Computed values

[HSE06] Rb2PtBrCl3 (Amm2): calculated energy band gap = 3.2 eV